DFT results

compound	space group	functional	result
PdCo	P$\bar{3}$m1	MEAM (force field)	unit cell volume 52.16 Å³; number of formula units Z 2; volume per atom 13.04 Å³
ThCo9Si2	I41/amd	r2SCAN	unit cell volume (48 atoms) 601.9 Å³; volume per atom 12.54 Å³
ZnLiNO$_4$	I$\bar{4}$	HSE06	unit cell volume 146.1 Å³; number of formula units Z 2
hexagonal NiSe	P6$_3$/mmc	LDA	unit cell volume (4 atoms) 57.24 Å³